r2SCAN predicts that orthorhombic calcium nickel silicide Ca2NiSi3 (space group Fddd) has a total magnetization per formula unit of 0.00 μB. HSE06+D3 predicts that rhombohedral lithium copper bromide LiCuBr2 (space group R-3m) has a total magnetization per formula unit of 0.00 μB. r2SCAN gives Cs3BaF5 (space group P2/m) a total magnetization per formula unit of 0.00 μB. r2SCAN gives orthorhombic yttrium platinum silicide YPt5Si3 (space group Cmcm) a total magnetization per formula unit of 0.00 μB.